Calculated properties

[DFT-LDA] tetragonal CuAgZnSnS4 in I-4: unit-cell volume = 323.5 Å³, number of atoms in the cell = 16, volume per atom = 20.22 Å³
[DFT-LDA] Sr4As2BrI in R-3m: unit-cell volume (hexagonal axes) = 767.3 Å³, number of atoms in the cell = 24
[r2SCAN meta-GGA] ZrAuAl in F-43m: unit-cell volume (Z = 4) = 248.8 Å³, volume per atom = 20.73 Å³
[PET-OMat-S (machine-learned potential)] monoclinic Na3La2AcTe6 in C2/m: unit-cell volume (24 atoms) = 862.4 Å³
[PET-OMAD-S (machine-learned potential)] rhombohedral ordered Sn0.6Si0.2Ge0.2 in R3m: unit-cell volume (hexagonal axes) = 870.8 Å³, number of atoms in the cell = 30
[r²SCAN+D3(BJ)] monoclinic SnSTe in P21/c: unit-cell volume = 400.9 Å³, number of formula units Z = 4, volume per atom = 33.41 Å³
[DFT-LDA] zinc-blende AlP: unit-cell volume = 160.0 Å³, number of atoms in the cell = 8
[HSE06 hybrid DFT] Mo6SnSi in P4/mmm: unit-cell volume (8 atoms) = 123.8 Å³
[DFT (PBEsol)] monoclinic Ga2Al2NSb3 in Cm: unit-cell volume = 365.6 Å³, number of atoms in the cell = 16, volume per atom = 22.85 Å³
[r2SCAN meta-GGA] α-CaSiN2: unit-cell volume (64 atoms) = 769.9 Å³
[DFT (PBEsol)] orthorhombic ordered Zn0.1Cd0.1Hg0.8S0.4Se0.6 in C222 (remark: doubtful: it relaxed to a cell whose proportions differ from the given one's by over 8%): unit-cell volume = 1069 Å³, number of atoms in the cell = 40
[BLYP] MgTaAg6 in P4/mmm: unit-cell volume = 153.6 Å³, number of atoms in the cell = 8
[r2SCAN meta-GGA] monoclinic AgZn2(PO4)2 in P21/c: unit-cell volume (26 atoms) = 307.8 Å³, volume per atom = 11.84 Å³
[r2SCAN meta-GGA] triclinic Hf3Zr3RuS in P1: unit-cell volume (8 atoms) = 164.6 Å³, volume per atom = 20.57 Å³
[DFT (PBEsol)] CsCl-type NiAl: unit-cell volume = 23.56 Å³, number of atoms in the cell = 2
[r2SCAN meta-GGA] tetragonal Ti2CuZn in P4/mmm: unit-cell volume (Z = 1) = 59.80 Å³
[PET-OMat-S+D3(BJ) (machine-learned potential)] monoclinic Hf2ZrS4Se2 in Cm: unit-cell volume (18 atoms) = 407.1 Å³, volume per atom = 22.62 Å³
[PET-OMAD-S (machine-learned potential)] tetragonal PtAu in P4/mmm: unit-cell volume = 31.76 Å³, number of atoms in the cell = 2
[HSE06 hybrid DFT] cubic LaSn2 in Fd-3m: unit-cell volume (24 atoms) = 685.2 Å³
[r2SCAN meta-GGA] hexagonal Y3Fe9Co2B4 in P6/mmm: unit-cell volume (18 atoms) = 228.2 Å³
[DFT (PBEsol)] tetragonal ZrFe2Pd9 in P4/mmm: unit-cell volume = 175.0 Å³, number of atoms in the cell = 12, volume per atom = 14.59 Å³
[DFT (PBEsol)] cubic CaAgBi in F-43m: unit-cell volume = 322.4 Å³, number of formula units Z = 4
[HSE06 hybrid DFT] monoclinic Li4Ni3Mn5O16 in P2/m: unit-cell volume (Z = 1) = 267.4 Å³
[GFN1-xTB (tight binding)] Co2Ni2Si7Ge in Fmm2: unit-cell volume = 685.4 Å³, number of formula units Z = 4